DFT results

a-Si$_{61}$B$_{39}$ (at.%, ρ = 2.450 g/cm³)
functional: r2SCAN+rVV10
remark: a learned potential made the glass
Cahill-Pohl minimum thermal conductivity at 300 K: 1.3 W/(m K)
Cahill-Pohl minimum thermal conductivity at high temperature: 1.8 W/(m K)
longitudinal speed of sound: 8.70 km/s
transverse speed of sound: 5.07 km/s

Sc6ZrTa (Pmm2)
functional: MACE-MPA-0 (machine-learned potential)
remark: without LO-TO splitting
highest zone-center phonon frequency: 198 cm⁻¹

Sr2CuWO6 (I4/mmm)
functional: r2SCAN+U
computed least direct gap: 2.23 eV
computed band gap with spin-orbit coupling: 2.14 eV

W$_2$B(101)/CdTe(110) interface
functional: r2SCAN+rVV10
remark: this method failed a lab check: work of separation
work of separation: 1.72 J/m²

La$_2$Pt$_4$Ge$_3$P (Pm)
functional: r2SCAN
states at Fermi level with spin-orbit coupling: 0.50 per eV per atom

Fe$_{15}$Ir (Pm$\bar{3}$m)
functional: r2SCAN
volume: 12.0 Å³ per atom

HfFeIr (Imma)
functional: r2SCAN
reflectance (450 nm): 57 %
reflectance (550 nm): 56 %
reflectance (633 nm): 58 %
reflectance (650 nm): 58 %

K$_2$SnCl$_2$I$_4$ (C2/m)
functional: PBE0
lowest optical phonon at the zone centre (negative if imaginary): -26.71 cm⁻¹